First-principles data

Ti4NbNi (space group P4/mmm) by r²SCAN → CIE 1976 lightness 81, CIELAB a* 0.00, color parameter b* 9, chroma (C*_ab) 9